Simulation summary

- Sc<sub>4</sub>Zr<sub>5</sub>(0001) surface (R-3m, #166): DFT-r2SCAN γ<sub>surf</sub> 1.47 J/m2
- LaIrSbO<sub>6</sub>(11-20) surface (P312, #149), 10.6 Å thin film: DFT-HSE06 (remark: doubtful: it includes the strain energy of another functional's geometry) γ<sub>surf</sub> 1.32 J/m2
- Na<sub>3</sub>Cd<sub>2</sub>SbO<sub>6</sub>(131) surface (C2/m, #12): DFT-r2SCAN γ<sub>surf</sub> 0.77 J/m2
- Au<sub>3</sub>Ag<sub>2</sub>In<sub>2</sub>(001) surface (C2/m, #12), 13.2 Å thin film: DFT (LDA) (remark: doubtful: it includes the strain energy of another functional's geometry) γ<sub>surf</sub> 1.24 J/m2
- Rh<sub>4</sub>Zn<sub>3</sub>Sb(101) surface (I4/mmm, #139): DFT-r2SCAN γ<sub>surf</sub> 1.79 J/m2
- Zr<sub>6</sub>GeBi<sub>2</sub>(10-10) surface (P-62m, #189), 13.2 Å thin film: PET-OMat-S (machine-learned potential) γ<sub>surf</sub> 1.12 J/m2
- Mo3Ru (Pm-3n), (321) surface: DFT-r2SCAN γ<sub>surf</sub> 3.02 J/m2
- ferroelectric lithium metatantalate(01-12) surface (R3c, #161): DFT-r2SCAN γ<sub>surf</sub> 1.07 J/m2
- RaBe2P2 (I4/mmm), (100) surface, 5.6 Å film: DFT-HSE06 γ<sub>surf</sub> 0.92 J/m2
- TbLu<sub>3</sub>Fe<sub>4</sub>Si<sub>8</sub>(20-1) surface (Pm, #6), spin polarisation off: DFT-r2SCAN γ<sub>surf</sub> 1.81 J/m2
- Ba<sub>4</sub>Nb<sub>14</sub>O<sub>23</sub>(310) surface (Cmmm, #65): DFT-r2SCAN γ<sub>surf</sub> 1.10 J/m2
- ZnMnSi<sub>2</sub>O<sub>6</sub>(120) surface (P2<sub>1</sub>/c, #14): r²SCAN+U γ<sub>surf</sub> 1.05 J/m2
- Hg<sub>2</sub>SnGeAs<sub>4</sub>(103) surface (I-4, #82): r²SCAN+rVV10 γ<sub>surf</sub> 0.60 J/m2
- Ru<sub>3</sub>Sn<sub>7</sub>(100) surface (Im-3m, #229), top layer a half layer of Sn, then RuSn<sub>4</sub>: DFT-r2SCAN γ<sub>surf</sub> 1.26 J/m2
- MgZr<sub>2</sub>Ti(101) surface (P4/mmm, #123), top layer a half layer of Ti, then Zr: DFT-r2SCAN γ<sub>surf</sub> 1.65 J/m2
- Sr<sub>5</sub>Ca<sub>2</sub>(001) surface (C2/m, #12), 9.1 Å thin film: DFT-HSE06 (remark: doubtful: it includes the strain energy of another functional's geometry) γ<sub>surf</sub> 0.43 J/m2
- orthorhombic BaSrScWO5N(1 0 0) surface (Imm2): DFT-r2SCAN γ<sub>surf</sub> 1.37 J/m2
- CdZnS2 (Pmc21), (010) surface, 6.9 Å film: PET-OMat-S (machine-learned potential) γ<sub>surf</sub> 0.34 J/m2
- Ru<sub>2</sub>Ge<sub>3</sub>(010) surface (Pbcn, #60), top layer Ru, then RuGe<sub>2</sub>: DFT-r2SCAN γ<sub>surf</sub> 2.17 J/m2
- Mn<sub>3</sub>Al<sub>5</sub>(112) surface (I4/mmm, #139): DFT-r2SCAN γ<sub>surf</sub> 1.52 J/m2
- Cu2InSe3 (Cc), (110) surface: r²SCAN+rVV10 γ<sub>surf</sub> 0.60 J/m2
- lithium metaborate(01-12) surface (R-3m, #166): DFT-r2SCAN γ<sub>surf</sub> 0.14 J/m2
- Sc<sub>2</sub>PdB<sub>3</sub>C<sub>3</sub>Bi(10-13) surface (P3, #143): DFT-r2SCAN γ<sub>surf</sub> 1.52 J/m2
- MnF<sub>5</sub>(110) surface (Pnma, #62), top layer 2 F, then 3 F: r²SCAN+rVV10 (remark: The electron affinity lies outside the usual range, so it may be wrong) γ<sub>surf</sub> 0.30 J/m2